yttrium oxide bromide (Pmmn) by r²SCAN -> magnetic moment 0.00 μB per formula unit